Calculated properties

BeHgTe2 [I-42d]
functional: HSE06 with spin–orbit coupling
intrinsic a-axis conductivity normalised by the relaxation time τ at 900 K: 0.00042 ×10¹⁸ per Ω m s
undoped conductivity σ along lattice vector c divided by scattering time τ at 900 K: 0.00020 ×10¹⁸ per Ω m s

P-3m1 Li2CeP2(0001) on F-43m BeS(111)B
functional: r²SCAN+rVV10 with HSE06 band edges
valence band discontinuity ΔEv (positive if higher in Li2CeP2): -0.30 eV
conduction band discontinuity ΔEc (positive if higher in Li2CeP2): -2.95 eV